1. Ga<sub>2</sub>In<sub>2</sub>AsP<sub>2</sub>Sb (P2, #3), +1% biaxial strain in the (100) plane: MACE-MPA-0 (machine-learned potential) minimum optical phonon frequency ω<sub>min</sub> at the Γ point (imaginary modes negative) 55.52 cm⁻¹
2. Al<sub>3</sub>PdZr<sub>3</sub>Si<sub>2</sub> (P-62m, #189): PET-OMat-S (machine-learned potential) minimum optical phonon frequency ω<sub>min</sub> at the Γ point (imaginary modes negative) 101.9 cm⁻¹
3. Al<sub>4</sub>InAs<sub>4</sub>Sb (Imm2, #44): PET-MAD-S 1.6+D3(BJ) (machine-learned potential) minimum optical phonon frequency ω<sub>min</sub> at the Γ point (imaginary modes negative) 52.90 cm⁻¹, lattice thermal conductivity at 300 K, averaged over x, y and z 23.64 W/(m·K), average κ<sub>L</sub> at 300 K (isotopically pure) 23.77 W/(m·K)
4. SbH (Ama2, #40): r²SCAN+D3(BJ) minimum optical phonon frequency ω<sub>min</sub> at the Γ point (imaginary modes negative) 35.32 cm⁻¹